compound	functional	remark	refractive index at a wavelength of 1550 nm
amorphous Ge0.43Si0.24Se0.33	r2SCAN with HSE06's shift	a learned potential made the glass	3.948
amorphous As0.13Sb0.1Te0.77	r2SCAN with HSE06's shift	-	4.963
amorphous In0.13Ge0.37Se0.5	r2SCAN with HSE06's shift	a learned potential made the glass	3.883
amorphous Ge31Si13In12Se44	r2SCAN with HSE06's shift	a learned potential made the glass	3.840
amorphous Sb23As17P9Se51	r2SCAN with HSE06's shift	a learned potential made the glass	3.330
amorphous Ga0.2Sb0.21Te0.1Se0.49	r2SCAN with HSE06's shift	a learned potential made the glass	3.097